Simulation summary

HSE06 run on rubidium niobate (P4mm), Ba_Rb finished: transition level above valence band (+1/0) = 3.05 eV, transition level below conduction band (+1/0) = 0.01 eV